Computed values

[DFT-PBEsol] monoclinic ZnAg2Hf2F14 [C2/m, No. 12], at 7.5 GPa (remark: doubtful): hole mass (harmonic mean over directions) = 2.130 m_e
[DFT-r2SCAN] monoclinic Sr5BaSPo3Te2 [Cm, No. 8]: hole mass (harmonic mean over directions) = 0.388 m_e
[mBJ] tetragonal AuSr2LiO4 [P4/mmm, No. 123], +2% biaxial strain in the (001) plane: hole mass (harmonic mean over directions) = 1.617 m_e
[DFT-PBEsol] wurtzite-derived Zn2PN3: hole mass (harmonic mean over directions) = 0.835 m_e
[DFT-r2SCAN] MgHfPb2O6 [F-43m] (remark: doubtful): hole mass (harmonic mean over directions) = 1.635 m_e
[TASK] tetragonal copper thiophosphate [I-42m, No. 121]: hole mass (harmonic mean over directions) = 0.563 m_e
[SG4] monoclinic CdZnBeS2Se [P2_1, No. 4]: hole mass (harmonic mean over directions) = 0.381 m_e
[HLE17] indium(III) bromide, freestanding sheet (remark: doubtful): hole mass (harmonic mean over directions) = 2.462 m_e